DFT results

1. BaAl4S7 (Pmn21), (100) surface, ending in half a plane of BaS over AlS2: r2SCAN meta-GGA height of occupied surface states above the valence-band maximum (VBM) 0.53 eV, empty surface state depth below E<sub>C</sub> 0.26 eV, half the trace of the surface stress tensor (tensile positive) -0.3 N/m
2. trigonal BaCa<sub>2</sub>O<sub>3</sub> (P-3m1): Boltzmann equation in r2SCAN proportion of κ<sub>L</sub> due to wave-like phonon tunnelling at 300 K (Boltzmann equation, r2SCAN) 7.40 %, κ<sub>ph</sub> anisotropy ratio (max/min, 300 K, r2SCAN-BTE) 1.32, lowest directional κ<sub>L</sub> at 300 K (r2SCAN) 3.28 W/m-K, average phonon linewidth-to-frequency ratio at 300 K from the Boltzmann transport equation with r2SCAN 3.46 %, r2SCAN BTE lattice thermal conductivity at 300 K, averaged over x, y and z 3.97 W/m-K
3. Ni2RhSb (I-4m2): r2SCAN meta-GGA real dielectric function ε<sub>1</sub>(633 nm) -7.0, ε<sub>2</sub> at 633 nm 19
4. hexagonal HfZrMn<sub>4</sub> (P6<sub>3</sub>mc): PBEsol+DMFT at 600 K with a fixed double counting, paramagnetic gap in the paramagnetic DMFT spectral function 0.0 eV, m*/m<sub>DFT</sub> from DMFT 3.09, DMFT electronic specific heat coefficient per formula unit 84.7 mJ/(mol K²), largest single-axis instantaneous local moment from dynamical mean-field theory 2.69 Bohr magnetons, largest dynamically screened local magnetic moment along a single axis in the paramagnetic phase (DMFT) 1.76 Bohr magnetons
5. Tb on BP(110): r2SCAN with HSE06 band edges (remark: this method failed a lab check: a barrier's change between two contacts on one III–V crystal; this method failed a lab check: a barrier's change between two nitrides or other such compounds on Si or Ge; 4f levels left out) Schottky barrier to the conduction band 1.45 eV, Schottky barrier to the valence band 0.495 eV
6. tetragonal K<sub>2</sub>SrP<sub>4</sub>O<sub>12</sub> (I-4), F replacing O, 8g site at (0.11, 0.69, 0.04): HSE06 hybrid DFT E(+1/-1) - E<sub>VBM</sub> 5.00 eV, E<sub>CBM</sub> - E(+1/-1) 2.64 eV
7. V<sub>6</sub>C<sub>5</sub>(0001) with a LaSe(100) overlayer: r2SCAN+rVV10 work of separation per unit area 2.15 J m⁻², minimum atom–atom distance between film and substrate 2.36 Å, work function of LaSe minus that of V<sub>6</sub>C<sub>5</sub> -3.19 eV
8. rhombohedral In<sub>6</sub>TeO<sub>12</sub> (R-3), 600 K: r2SCAN meta-GGA 50% thermal conductivity accumulation frequency at 100 nm grain size 63 cm^-1, 90% thermal conductivity accumulation frequency at 100 nm grain size 301 cm^-1
9. Ti3Sn (Pm-3n): r2SCAN meta-GGA μ<sub>0M</sub> 0.56 T, P(E<sub>F</sub>) -2 %
10. tetragonal KCuF<sub>3</sub> (potassium copper trifluoride) (P4/mbm): r2SCAN meta-GGA magnetic moment 0.00 Bohr magnetons per atom
11. half-Heusler MgCuSb (F-43m): r2SCAN, from the Fermi surface mean free-carrier plasma frequency ω<sub>pl</sub> 2.22 eV
12. a-Hf<sub>0.89</sub>Al<sub>0.11</sub>O<sub>1.75</sub>N<sub>0.13</sub>: r2SCAN+rVV10 (remark: a learned potential made the glass) harmonic specific heat at 500 K 0.333 kJ/(kg K), harmonic specific heat at 600 K 0.345 kJ/(kg K)
13. Na3FeSn3S8 (R-3m): r2SCAN meta-GGA partial DOS of Fe 3d states at E<sub>F</sub> per eV and Fe atom 0.98, partial DOS of Sn 5s states at E<sub>F</sub> per eV and Sn atom 0.24, partial DOS of Sn 5p states at E<sub>F</sub> per eV and Sn atom 0.015, partial DOS of S 3p states at E<sub>F</sub> per eV and S atom 0.12
14. orthorhombic NaP (sodium monophosphide) (P2<sub>1</sub>2<sub>1</sub>2<sub>1</sub>): r2SCAN's bands fitted to HSE06's (with spin-orbit coupling) energy gap E<sub>g</sub> of the band structure used, at the HSE06+SOC level 1.55 eV
15. HfTeSe4 (P2/m): HSE06 hybrid DFT calculated E<sub>g</sub> (1L) 1.50 eV
16. triclinic C<sub>13</sub>H<sub>8</sub>Br<sub>2</sub>INO (P-1): r2SCAN+rVV10 shifted to the HSE06 gap calculated absorption onset relative to the band gap 0.02 eV, direct absorption onset at α = 10 μm⁻¹ 2.82 eV, α<sub>direct</sub> at λ = 589 nm 0.00 per μm, theoretical maximum power conversion efficiency of a 0.5 μm thick solar cell from direct absorption 6.8 %